Computed values

| Compound | Symmetry | System | Functional | Remark | Result |
|---|---|---|---|---|---|
| MgNa₄Si₂Se₆ | C2, No. 5 | p-type transport | r2SCAN with spin–orbit coupling | - | (S²σ/τ)_max at T = 300 K 11 ×10¹⁰ W/(m K² s); (S²σ/τ)_max at T = 600 K 17 ×10¹⁰ W/(m K² s); (S²σ/τ)_max at T = 900 K 19 ×10¹⁰ W/(m K² s) |
| VSr₂N₃ | C2/c, No. 15 | conduction-band electrons | r2SCAN with spin–orbit coupling | - | (S²σ/τ)_max at T = 300 K 6.7 ×10¹⁰ W/(m K² s); (S²σ/τ)_max at T = 600 K 16 ×10¹⁰ W/(m K² s); (S²σ/τ)_max at T = 900 K 23 ×10¹⁰ W/(m K² s) |
| ScBiTe₃ | R3m, No. 160 | conduction-band electrons | r2SCAN with spin–orbit coupling | The undoped crystal's own electrons and holes change the coefficient by 10 μV/K or more up to 10¹⁹ per cm³ at 300 K, up to 10¹⁹ at 600 K and up to 10²⁰ at 900 K, and the second set's often at heavier doping and lower temperature too. Those values, of which some even have their sign reversed, hang on the gap, and on giving electrons and holes the same relaxation time. r2SCAN usually makes a gap too narrow. HSE06 gives these bands a gap of 0.02 eV | peak thermoelectric power factor per relaxation time at 300 K for a thermopower magnitude of 100 μV/K or more 2.0 ×10¹⁰ W/(m K² s) |
| Hg2As3Br | C2/c | holes | r2SCAN with spin–orbit coupling | The undoped crystal's own electrons and holes change the coefficient by 10 μV/K or more up to 10¹⁸ per cm³ at 900 K, and the second set's often at heavier doping and lower temperature too. Those values hang on the gap, and on giving electrons and holes the same relaxation time. r2SCAN usually makes a gap too narrow. HSE06 gives these bands a gap of 1.45 eV | (S²σ/τ)_max at T = 300 K 20 ×10¹⁰ W/(m K² s); (S²σ/τ)_max at T = 600 K 43 ×10¹⁰ W/(m K² s); (S²σ/τ)_max at T = 900 K 54 ×10¹⁰ W/(m K² s) |
| Na4P2S6 | C2/m | electrons | HSE06 with spin–orbit coupling | - | peak thermoelectric power factor per relaxation time at 300 K for a thermopower magnitude of 100 μV/K or more 4.1 ×10¹⁰ W/(m K² s) |
| Ag4ZrSe4 | I-42m | holes | HSE06 with spin–orbit coupling | - | peak thermoelectric power factor per relaxation time at 300 K for a thermopower magnitude of 100 μV/K or more 10 ×10¹⁰ W/(m K² s) |
| LiKTe | P4/nmm, No. 129 | conduction-band electrons | r2SCAN with spin–orbit coupling | - | peak thermoelectric power factor per relaxation time at 300 K for a thermopower magnitude of 100 μV/K or more 2.1 ×10¹⁰ W/(m K² s); peak thermoelectric power factor per relaxation time at 600 K for a thermopower magnitude of 100 μV/K or more 5.8 ×10¹⁰ W/(m K² s) |
| Ru₃Nb₂Si₂ | R3m, No. 160 | conduction-band electrons | HSE06 with spin–orbit coupling | - | (S²σ/τ)_max at T = 300 K 7.1 ×10¹⁰ W/(m K² s); (S²σ/τ)_max at T = 600 K 19 ×10¹⁰ W/(m K² s); (S²σ/τ)_max at T = 900 K 32 ×10¹⁰ W/(m K² s) |
| CrB-type vanadium monoboride | - | conduction-band electrons | HSE06 with spin–orbit coupling | - | (S²σ/τ)_max at T = 300 K 12 ×10¹⁰ W/(m K² s); (S²σ/τ)_max at T = 600 K 34 ×10¹⁰ W/(m K² s); (S²σ/τ)_max at T = 900 K 55 ×10¹⁰ W/(m K² s) |
| Li₂HfO₃ (lithium hafnate) | C2/c, No. 15 | p-type transport | r2SCAN with spin–orbit coupling | - | (S²σ/τ)_max at T = 300 K 16 ×10¹⁰ W/(m K² s); (S²σ/τ)_max at T = 600 K 36 ×10¹⁰ W/(m K² s); (S²σ/τ)_max at T = 900 K 45 ×10¹⁰ W/(m K² s) |
| RuPSe | P2₁/c, No. 14 | p-type transport | r2SCAN with spin–orbit coupling | The undoped crystal's own electrons and holes change the coefficient by 10 μV/K or more up to 10¹⁹ per cm³ at 600 K and up to 10²⁰ at 900 K, and the second set's often at heavier doping and lower temperature too. Those values hang on the gap, and on giving electrons and holes the same relaxation time. r2SCAN usually makes a gap too narrow. HSE06 gives these bands a gap of 0.81 eV | (S²σ/τ)_max at T = 300 K 4.9 ×10¹⁰ W/(m K² s); (S²σ/τ)_max at T = 600 K 16 ×10¹⁰ W/(m K² s); (S²σ/τ)_max at T = 900 K 32 ×10¹⁰ W/(m K² s) |
| ZrCaGe₂O₇ | C2, No. 5 | p-type transport | HSE06 with spin–orbit coupling | - | (S²σ/τ)_max at T = 300 K 12 ×10¹⁰ W/(m K² s); (S²σ/τ)_max at T = 600 K 17 ×10¹⁰ W/(m K² s); (S²σ/τ)_max at T = 900 K 18 ×10¹⁰ W/(m K² s) |
| Na₃P₃O₆N₃H₃·H₂O | C2, No. 5 | p-type transport | r2SCAN with spin–orbit coupling | The holes are so heavy that they may hop rather than move in bands, which the calculation assumes | (S²σ/τ)_max at T = 300 K 2.3 ×10¹⁰ W/(m K² s); (S²σ/τ)_max at T = 600 K 2.2 ×10¹⁰ W/(m K² s); (S²σ/τ)_max at T = 900 K 2.4 ×10¹⁰ W/(m K² s) |
| alpha-Cu₂BaS₂ | - | p-type transport | r2SCAN with spin–orbit coupling | - | peak thermoelectric power factor per relaxation time at 600 K for a thermopower magnitude of 100 μV/K or more 14 ×10¹⁰ W/(m K² s) |
| C₁₀H₁₈CaO₅ | P1̄, No. 2 | p-type transport | r2SCAN with spin–orbit coupling | The holes are so heavy that they may hop rather than move in bands, which the calculation assumes | (S²σ/τ)_max at T = 300 K 3.1 ×10¹⁰ W/(m K² s) |
| BiCa₂SbO₆ | R3, No. 146 | conduction-band electrons | r2SCAN with spin–orbit coupling | - | (S²σ/τ)_max at T = 300 K 11 ×10¹⁰ W/(m K² s); (S²σ/τ)_max at T = 600 K 30 ×10¹⁰ W/(m K² s); (S²σ/τ)_max at T = 900 K 43 ×10¹⁰ W/(m K² s) |
| CuAsO3 | R-3 | holes | HSE06 with spin–orbit coupling | The holes are so heavy that they may hop rather than move in bands, which the calculation assumes | (S²σ/τ)_max at T = 600 K 18 ×10¹⁰ W/(m K² s) |
| ZnLa₂BaS₅ | I4/mcm, No. 140 | p-type transport | HSE06 with spin–orbit coupling | - | (S²σ/τ)_max at T = 300 K 8.9 ×10¹⁰ W/(m K² s); (S²σ/τ)_max at T = 600 K 22 ×10¹⁰ W/(m K² s); (S²σ/τ)_max at T = 900 K 32 ×10¹⁰ W/(m K² s) |
| Na₂H₄Te₂O₇ | P1̄, No. 2 | p-type transport | HSE06 with spin–orbit coupling | - | (S²σ/τ)_max at T = 300 K 9.0 ×10¹⁰ W/(m K² s); (S²σ/τ)_max at T = 600 K 11 ×10¹⁰ W/(m K² s); (S²σ/τ)_max at T = 900 K 13 ×10¹⁰ W/(m K² s) |
| ZrSe3 | Cmcm | electrons | HSE06 with spin–orbit coupling | - | peak thermoelectric power factor per relaxation time at 600 K for a thermopower magnitude of 100 μV/K or more 48 ×10¹⁰ W/(m K² s) |
| zinc-blende mercury selenide | F4̄3m, No. 216 | conduction-band electrons | r2SCAN with spin–orbit coupling | The undoped crystal's own electrons and holes change the coefficient by 10 μV/K or more up to 10¹⁸ per cm³ at 300 K, up to 10¹⁹ at 600 K and up to 10¹⁹ at 900 K, and the second set's often at heavier doping and lower temperature too. Those values hang on the overlap, and on giving electrons and holes the same relaxation time. r2SCAN can close a real gap. HSE06 gives these bands no gap | (S²σ/τ)_max at T = 300 K 1.2 ×10¹⁰ W/(m K² s); (S²σ/τ)_max at T = 600 K 3.1 ×10¹⁰ W/(m K² s); (S²σ/τ)_max at T = 900 K 5.8 ×10¹⁰ W/(m K² s) |
| Zn2Si2As3P | C2 | electrons | HSE06 with spin–orbit coupling | - | peak thermoelectric power factor per relaxation time at 600 K for a thermopower magnitude of 100 μV/K or more 29 ×10¹⁰ W/(m K² s) |
| LiGeNbO5 | Pnma | electrons | HSE06 with spin–orbit coupling | - | (S²σ/τ)_max at T = 300 K 14 ×10¹⁰ W/(m K² s); (S²σ/τ)_max at T = 600 K 22 ×10¹⁰ W/(m K² s); (S²σ/τ)_max at T = 900 K 29 ×10¹⁰ W/(m K² s) |
| 4H-silicon carbide | - | conduction-band electrons | r2SCAN with spin–orbit coupling | - | peak thermoelectric power factor per relaxation time at 300 K for a thermopower magnitude of 100 μV/K or more 8.4 ×10¹⁰ W/(m K² s); peak thermoelectric power factor per relaxation time at 600 K for a thermopower magnitude of 100 μV/K or more 44 ×10¹⁰ W/(m K² s) |
| CoHfP | Pnma, No. 62 | p-type transport | r2SCAN with spin–orbit coupling | The undoped crystal's own electrons and holes change the coefficient by 10 μV/K or more up to 10²¹ per cm³ at 300 K, up to 10²¹ at 600 K and up to 10²¹ at 900 K, and the second set's often at heavier doping and lower temperature too. Those values, of which some even have their sign reversed, hang on the overlap, and on giving electrons and holes the same relaxation time. r2SCAN can close a real gap. HSE06 gives these bands no gap | (S²σ/τ)_max at T = 300 K 10 ×10¹⁰ W/(m K² s); (S²σ/τ)_max at T = 600 K 4.4 ×10¹⁰ W/(m K² s); (S²σ/τ)_max at T = 900 K 0.70 ×10¹⁰ W/(m K² s) |
| AcOCl (actinium oxychloride) | P4/nmm, No. 129 | p-type transport | HSE06 with spin–orbit coupling | - | (S²σ/τ)_max at T = 300 K 37 ×10¹⁰ W/(m K² s); (S²σ/τ)_max at T = 600 K 47 ×10¹⁰ W/(m K² s); (S²σ/τ)_max at T = 900 K 50 ×10¹⁰ W/(m K² s) |
| ScAgP₂Se₆ | P3̄1c, No. 163 | p-type transport | r2SCAN with spin–orbit coupling | - | (S²σ/τ)_max at T = 300 K 16 ×10¹⁰ W/(m K² s); (S²σ/τ)_max at T = 600 K 21 ×10¹⁰ W/(m K² s); (S²σ/τ)_max at T = 900 K 26 ×10¹⁰ W/(m K² s) |
| TaBiF₈ | P2₁/m, No. 11 | p-type transport | HSE06 with spin–orbit coupling | The holes are so heavy that they may hop rather than move in bands, which the calculation assumes | (S²σ/τ)_max at T = 300 K 9.1 ×10¹⁰ W/(m K² s); (S²σ/τ)_max at T = 600 K 18 ×10¹⁰ W/(m K² s); (S²σ/τ)_max at T = 900 K 24 ×10¹⁰ W/(m K² s) |
| BiNdBa₂O₆ | C2/m, No. 12 | p-type transport | HSE06 | - | (S²σ/τ)_max at T = 300 K 37 ×10¹⁰ W/(m K² s); (S²σ/τ)_max at T = 600 K 56 ×10¹⁰ W/(m K² s); (S²σ/τ)_max at T = 900 K 65 ×10¹⁰ W/(m K² s) |
| AgScS₂O₈ | C2/m, No. 12 | p-type transport | r2SCAN with spin–orbit coupling | The holes are so heavy that they may hop rather than move in bands, which the calculation assumes | (S²σ/τ)_max at T = 300 K 10 ×10¹⁰ W/(m K² s); (S²σ/τ)_max at T = 600 K 8.5 ×10¹⁰ W/(m K² s); (S²σ/τ)_max at T = 900 K 6.6 ×10¹⁰ W/(m K² s) |
| Al₂CTe | I4̄2d, No. 122 | conduction-band electrons | r2SCAN with spin–orbit coupling | The undoped crystal's own electrons and holes change the coefficient by 10 μV/K or more up to 10¹⁸ per cm³ at 900 K, and the second set's often at heavier doping and lower temperature too. Those values hang on the gap, and on giving electrons and holes the same relaxation time. r2SCAN usually makes a gap too narrow. HSE06 gives these bands a gap of 1.26 eV | (S²σ/τ)_max at T = 300 K 2.4 ×10¹⁰ W/(m K² s); (S²σ/τ)_max at T = 600 K 9.6 ×10¹⁰ W/(m K² s); (S²σ/τ)_max at T = 900 K 21 ×10¹⁰ W/(m K² s) |
| CaAl2Si2-type Mg₂BaAs₂ | - | conduction-band electrons | r2SCAN with spin–orbit coupling | - | (S²σ/τ)_max at T = 300 K 15 ×10¹⁰ W/(m K² s); (S²σ/τ)_max at T = 600 K 40 ×10¹⁰ W/(m K² s); (S²σ/τ)_max at T = 900 K 67 ×10¹⁰ W/(m K² s) |